First-principles data

We ran r²SCAN on Y3AgGa2 in #164 and found that its L* value is 78, its redness (a*) is 1, its CIELAB b* is -1 and its C*_ab is 1.